Simulation summary

| Compound | Symmetry | Theory | Remark | Result |
|---|---|---|---|---|
| Fe4Co8In3Ga | Pm-3m | PET-OMat-S (machine-learned potential) | - | unit cell volume 206.5 Å³; number of formula units Z 1 |
| K<sub>8</sub>SeS<sub>3</sub> | Pm-3m | PBEsol | - | unit cell volume 401.8 Å³; number of formula units Z 1 |
| magnesium boron nitride | P4/mmm | r2SCAN | - | unit cell volume 74.30 Å³; number of formula units Z 1 |
| Bi<sub>2</sub>Sn<sub>2</sub>S<sub>5</sub> | P-3m1 | r2SCAN+rVV10 | - | unit cell volume (9 atoms) 227.9 Å³; volume per atom 25.32 Å³ |
| Ru<sub>2</sub>Co<sub>3</sub>Si<sub>10</sub> | I4/mmm | PBE | - | unit cell volume 413.0 Å³; number of atoms in the cell 30 |
| Rb<sub>4</sub>Au<sub>2</sub>HCl | P2/m | HSE06 | - | unit cell volume 310.8 Å³; number of formula units Z 1 |
| ordered Zr<sub>0.5</sub>Ti<sub>0.5</sub>Si | Pmc2<sub>1</sub> | TM | - | unit cell volume 128.7 Å³; number of atoms in the cell 8; volume per atom 16.09 Å³ |
| Co<sub>2</sub>Pt<sub>2</sub>Al | C2/m | MACE-MPA-0 (machine-learned potential) | - | unit cell volume (Z = 2) 135.4 Å³ |
| BaPd<sub>2</sub>P<sub>4</sub> | I4/mmm | HSE06 | - | unit cell volume (14 atoms) 277.6 Å³; volume per atom 19.83 Å³ |
| NbI<sub>5</sub>Br | Cm | r2SCAN+rVV10 | - | unit cell volume 619.5 Å³; number of formula units Z 2 |
| InVNbO<sub>6</sub> | P4<sub>2</sub>nm | PBE+U | - | unit cell volume (Z = 2) 214.9 Å³ |
| HgMn6VO12 | P-1 | PBE+U | - | unit cell volume (Z = 1) 216.0 Å³; volume per atom 10.80 Å³ |
| Na2Ni(C5O5)2·6H2O | P-1 | r2SCAN+U+rVV10 | - | unit cell volume 402.6 Å³; number of atoms in the cell 41 |
| NiPd7B4 | Cm | PET-MAD-S 1.6 (machine-learned potential) | - | unit cell volume 296.0 Å³; number of atoms in the cell 24; volume per atom 12.33 Å³ |
| strontium hexafluorogermanate | P312 | PBEsol | - | unit cell volume 123.3 Å³; number of formula units Z 1; volume per atom 15.41 Å³ |
| Mg<sub>3</sub>Y<sub>4</sub>Ga | P4/mmm | PET-OMat-S (machine-learned potential) | - | unit cell volume (8 atoms) 209.4 Å³; volume per atom 26.18 Å³ |
| K<sub>3</sub>LaGe<sub>2</sub>O<sub>7</sub> | P6<sub>3</sub>/mmc | r2SCAN | - | unit cell volume 487.2 Å³; number of atoms in the cell 26 |
| Ge<sub>2</sub>C<sub>3</sub> | C2/m | PBEsol | - | unit cell volume 214.2 Å³; number of formula units Z 4; volume per atom 10.71 Å³ |
| Fr<sub>2</sub>AgBiBr<sub>2</sub>Cl<sub>4</sub> | I4/mmm | PBEsol | - | unit cell volume 645.2 Å³; number of atoms in the cell 20; volume per atom 32.26 Å³ |
| MgSn<sub>2</sub>O<sub>3</sub> | P2<sub>1</sub>/m | PET-OMAD-S (machine-learned potential) | doubtful: it relaxed to a cell whose proportions differ from the given one's by over 8% | unit cell volume (Z = 2) 203.1 Å³ |
| C<sub>4</sub>H<sub>7</sub>I<sub>2</sub>NTe<sub>2</sub> | Cc | PBEsol | - | unit cell volume 1062 Å³; number of formula units Z 4 |
| ZnTi<sub>4</sub>Se<sub>8</sub>I | R3m | r2SCAN+rVV10 | - | unit cell volume (hexagonal axes) 1335 Å³; number of formula units Z 3; volume per atom 31.79 Å³ |
| Mg15CdO16 | R-3m | HSE06 | - | unit cell volume (hexagonal axes) 913.0 Å³; number of atoms in the cell 96 |
| Zr<sub>2</sub>CuSb<sub>3</sub> | P-4m2 | PET-MAD-S 1.6 (machine-learned potential) | - | unit cell volume 133.9 Å³; number of formula units Z 1 |
| KNaPo | P4/nmm | PBEsol | - | unit cell volume 218.7 Å³; number of atoms in the cell 6 |
| Cs<sub>4</sub>NaPa<sub>3</sub>Se<sub>8</sub> | R-3m | r2SCAN+rVV10 | - | unit cell volume (hexagonal axes, 48 atoms) 1603 Å³ |
| HfTiInGa | P4mm | PBEsol | - | unit cell volume 72.10 Å³; number of atoms in the cell 4; volume per atom 18.03 Å³ |
| Ru3H | P6322 | r2SCAN | - | unit cell volume (8 atoms) 85.36 Å³; volume per atom 10.67 Å³ |
| RuRh<sub>2</sub>Al<sub>3</sub> | P4/mmm | LDA | - | unit cell volume (Z = 1) 77.37 Å³ |
| Zn3InSnSe2 | R-3m | r2SCAN | - | unit cell volume (hexagonal axes) 431.4 Å³; number of atoms in the cell 21 |
| Cs<sub>2</sub>K<sub>2</sub>CdSb<sub>2</sub> | R-3m | r2SCAN+rVV10 | - | unit cell volume (hexagonal axes) 1039 Å³; number of formula units Z 3 |
| Ba<sub>2</sub>CrMnO<sub>6</sub> | P-3m1 | PET-OMat-S (machine-learned potential) | - | unit cell volume 144.4 Å³; number of formula units Z 1 |